| Compound | Space group | Method | Result |
|---|---|---|---|
| Mg5SSe4 | Imm2 | hybrid DFT (HSE06) | unit cell volume 510.6 Å³; number of formula units Z 2; volume per atom 25.53 Å³ |
| Cd4SeTe3 | P-4m2 | MACE-MPA-0 (machine-learned potential) | unit cell volume (8 atoms) 280.5 Å³ |
| beta-titanium | - | GFN1-xTB (tight binding) | unit cell volume 35.45 Å³; number of atoms in the cell 2; volume per atom 17.72 Å³ |
| B5GaN4P2 | P3m1 | PBE+D3(BJ) | unit cell volume 128.0 Å³; number of formula units Z 1 |